Computed values

Calculations on monoclinic CuSe2O5 [C2/c] with r2SCAN+U+rVV10 yield a magnetic moment of 0.00 μB per formula unit.
Calculations on monoclinic Cu2MnBr6 [C2/c] with r2SCAN+U+rVV10 yield a magnetic moment of 3.00 μB per formula unit.
With r2SCAN+rVV10, we obtain for RbMn2AlO6 [P-31c] (remark: the magnetic order is undecided) a magnetic moment of 6.0 μB per formula unit.
Calculations on orthorhombic NaTa2O5 [Cmmm] with r2SCAN+rVV10 yield a magnetic moment of 0.00 μB per formula unit.
With r2SCAN, we obtain for RaIn4Se7 [Pmn21] a magnetic moment of 0.00 μB per formula unit.
Calculations on K6LaIrTa6O21 [R-3] with r2SCANh yield a magnetic moment of 0.00 μB per formula unit.
With r2SCAN+rVV10, we obtain for tetragonal RbCdSb [P4/nmm] a magnetic moment of 0.00 μB per formula unit.
With r2SCAN+rVV10, we obtain for KCdPaCl6 [P-31c] a magnetic moment of 2.00 μB per formula unit.
Calculations on monoclinic PSI3 [P21/m] with r2SCAN+rVV10 yield a magnetic moment of 0.00 μB per formula unit.
Calculations on orthorhombic BaY2FeO5 [Immm] with LDA+U (remark: another spin order may be lower) yield a magnetic moment of 4.00 μB per formula unit.
Calculations on cubic MgGa26N27 [F-43m] with r2SCAN yield a magnetic moment of 0.00 μB per formula unit.
Calculations on tetragonal Sr5Ga2Bi [I4/mcm] with r2SCAN yield a magnetic moment of 2.29 μB per formula unit.
With r2SCAN, we obtain for rhombohedral NaMgI3 [R-3] a magnetic moment of 0.00 μB per formula unit.
With PBE+U, we obtain for orthorhombic Eu2Sc2O5 [Ima2] a magnetic moment of 14.00 μB per formula unit.
Calculations on monoclinic LaHfF7 [P21/m] with r2SCAN yield a magnetic moment of 0.00 μB per formula unit.
With r2SCAN, we obtain for orthorhombic LuNiAl [Pnma] a magnetic moment of 0.00 μB per formula unit.
With r2SCAN, we obtain for LiPt2Ga4 [P4/mmm] a magnetic moment of 0.00 μB per formula unit.
With r2SCAN, we obtain for tetragonal FeB [I41/amd] a magnetic moment of 1.56 μB per formula unit.
With r2SCAN+U, we obtain for tetragonal CaNiCoF6 [P42nm] a magnetic moment of 1.00 μB per formula unit.
With SOGGA, we obtain for tetragonal Ca3NiN2O [P4/mmm] (remark: not the ground state) a magnetic moment of 1.73 μB per formula unit.
Calculations on rhombohedral MgCdO2 [R-3m] with r2SCANh yield a magnetic moment of 0.00 μB per formula unit.
With PBEsol, we obtain for orthorhombic TiPt2 [Cmmm] (remark: doubtful) a magnetic moment of 0.37 μB per formula unit.
With r2SCAN, we obtain for tetragonal NiCo2Se2 [I4/mmm] a magnetic moment of 5.01 μB per formula unit.
With optB86b-vdW, we obtain for monoclinic Ga6GeIO13F3 [Cm] a magnetic moment of 0.00 μB per formula unit.
With r2SCAN, we obtain for tetragonal MgMn3C [P4mm] a magnetic moment of 0.00 μB per formula unit.
Calculations on monoclinic MgNi2MnO4 [P2] with r2SCAN+U yield a magnetic moment of 2.0 μB per formula unit.
Calculations on HfV5O14 [Pca21] with r2SCAN+U yield a magnetic moment of 0.00 μB per formula unit.
With HSE06, we obtain for tetragonal ZrRuN2 [P4/mmm] a magnetic moment of 0.3 μB per formula unit.
Calculations on La2FeAlO6 [C2/m] with PBEsol (remark: another spin order may be lower) yield a magnetic moment of 5.0 μB per formula unit.
Calculations on trigonal Ge2VSbTe5 [P3m1] with LDA (VWN) (remark: another spin order may be lower) yield a magnetic moment of 2.04 μB per formula unit.
Calculations on cubic Co8N [Fm-3m] with HSE06 (remark: doubtful: the cells may be in different spin or electronic states, so their differences needn't come from the stated change) yield a magnetic moment of 14.31 μB per formula unit.
Calculations on monoclinic Bi3AlS6 [P21/m] with r2SCAN+rVV10 yield a magnetic moment of 0.00 μB per formula unit.